Simulation summary

[r2SCAN meta-GGA] Ti6NbZn [P4/mmm]: maximum local spin magnetic moment μ_spin within a sphere = 0.99 μ_B